Simulation summary

Calculations on monoclinic InNi8Fe2 (C2/m) with DFT-r2SCAN yield a net magnetic moment μ of 0.97 μ_B/atom.
With DFT-r2SCAN, we obtain for tetragonal Y4As3Se (I4/mmm) a DOS at E_F of 0.21 per eV per atom.
With DFT-r2SCAN, we obtain for tetragonal NiFe2Mn (I4/mmm) a spontaneous magnetization of 0.52 T and a spin polarisation at the Fermi level of -53 %.
With r2SCAN+rVV10, we obtain for Pnma Sb2Se3(100) on R3m BaTiO3(11-20) an interfacial work of separation of 0.550 J/m^2, a shortest interatomic distance across the interface of 3.01 angstrom and an interface dipole Δ of 0.00704 eV.
With a fit to the RPA's screening (on r2SCAN's bands), we obtain for monoclinic NaSbS2 an inverse screening length of 1.18 Å⁻¹.
Calculations on rhombohedral Mg2GaGe (R3m) with PET-OMat-S (machine-learned potential) yield a compression modulus of 42 GPa.
Calculations on cubic MgCaK2F6 (Fm-3m) (with the lattice vectors of Rb2CaMgF6) with DFT-PBEsol yield a minimum optical phonon frequency ω_min at the Γ point (imaginary modes negative) of -51.50 cm-1, an average high-frequency dielectric constant of 2.091, a direction-averaged n(0) of 1.446 and a birefringence Δn (n_e − n_o) of 0.000.
With r2SCAN+rVV10, we obtain for the cubic CaSe(100)/orthorhombic Ca2SiO4(100) interface an interfacial work of separation of 0.674 J/m^2, a shortest interatomic distance across the interface of 2.30 angstrom and an interface dipole Δ of 1.95 eV.
Calculations on Sr2Ag6ZnGa (C2/m) with DFT-r2SCAN yield a per-atom electron population of the occupied Ag(4d) states of 9.9, a normalized first moment of the occupied Ag 4d projected density of states about E_F of -5.06 eV, a per-atom electron population of the occupied Zn(3d) states of 10, a normalized first moment of the occupied Zn 3d projected density of states about E_F of -7.53 eV, a per-atom electron population of the occupied Ga(4s) states of 1.5 and a normalized first moment of the occupied Ga 4s projected density of states about E_F of -6.33 eV.
Calculations on monoclinic TiCrSr2O6 (C2/m) with DFT-HSE06 yield a maximum magnitude of the atomic-sphere moment μ(Cr) of 1.65 Bohr magnetons.
Calculations on a sheet of GaTeSiAs (two layers, turned 180°, Te over As) with HSE12 yield a calculated lowest direct band-gap energy E_dir of 1.676 eV.
Calculations on monoclinic ZnCdCaS3 (Cm) with PET-OMAD-S (machine-learned potential) yield a VRH shear modulus G of 11.11 GPa, an E_VRH of 31.28 GPa, a Poisson's ratio (Voigt–Reuss–Hill average) of 0.407, an aggregate compressional wave velocity V_P of 4.457 km/s, a S-wave velocity of the polycrystalline material of 1.763 km/s and a Debye temperature (elastic) of 205.3 K.
With DFT-r2SCAN, we obtain for hexagonal Al3WSc2 (P6_3/mmc) an average volume per atom of 18.2 Å^3/atom.
Calculations on La(Zr)-N(O) in monoclinic ZrO2 with DFT-HSE06 yield an E_b for Fermi energy at mid-gap (positive = bound) of -0.37 eV, an E_b for Fermi energy at the conduction band edge (positive = bound) of -0.37 eV and an E_b for neutral pair from neutral constituents (positive = bound) of 1.95 eV.
With DFT-r2SCAN, we obtain for monoclinic Li6PS5At (Cc) an average volume per atom of 20.5 Å^3/atom.
Calculations on HfZnGa (C2/m) with DFT-r2SCAN yield a formation enthalpy of -0.44 eV per atom.